Computed values

Compound & Symmetry & Method & Remark & Magnetic moment per formula unit [μB] \\
\hline
Hf$_{4}$Si$_{3}$AsTe$_{4}$ & P2$_{1}$/m & r2SCAN meta-GGA & - & 0.00 \\
Ag$_{2}$MnO$_{2}$(PO$_{4}$) & C2/m & r2SCAN+U & - & 2.0 \\
YSn$_{2}$O$_{3}$F & Imm2 & r2SCAN+rVV10 & - & 0.00 \\
Cs2Au & Pnma & DFT (PBE) & - & 0.00 \\
Ba12MoSn4P11 & P1 & r2SCANh & the magnetic order is undecided & 3.00 \\
FePS$_{3}$ & C2/m & HSEsol & other calculations of this phase find no net moment & 4.0 \\
CdAu2GeTe2S2 & C2 & r2SCAN+rVV10 & - & 0.00 \\
Zn$_{2}$ScSbO$_{6}$ & R3 & HSE06 hybrid DFT & - & 0.00 \\
Cu(ClO$_{4}$)$_{2}$·8H$_{2}$O & P2$_{1}$/c & r2SCAN+rVV10 & - & 1.00 \\
MnRhPdGa & F-43m & DFT (PBEsol) & another spin order may be lower & 4.34 \\
Cs$_{2}$RbTa$_{3}$O$_{6}$(BO$_{3}$)$_{2}$ & Amm2 & r2SCAN meta-GGA & - & 0.00 \\
La$_{2}$Mg$_{3}$Al & R-3m & r2SCAN meta-GGA & - & 0.00 \\
LiSr$_{3}$OsO$_{6}$ & R-3c & r2SCAN meta-GGA & - & 0.00 \\
Ca$_{3}$Pt$_{2}$ & P4/mbm & r2SCAN meta-GGA & - & 0.00 \\
VFeIrBe & F-43m & r2SCAN meta-GGA & - & 0.00 \\
ZrZnAl & Imma & r2SCAN meta-GGA & the magnetic order is undecided & 0.00 \\